Calculated properties

With MACE-MPA-0 (machine-learned potential), we obtain for MnPt2 (space group #141) a formation energy from the elements of -0.37 eV atom⁻¹.

Calculations on Y2MgAu2 (space group #127) with r2SCAN yield a bare conduction-electron plasma energy Ep of 4.20 eV, a smallest eigenvalue of the unscreened plasma frequency tensor of 4.09 eV, a lowest bulk plasmon energy of 12.10 eV, a quasi-static Q_LSPR (−ε1/ε2) at 633 nm of 0.65, a solar energy absorption of an opaque layer of 36 % and a visible transmittance T_vis at a film thickness of 10 nm of 37 %.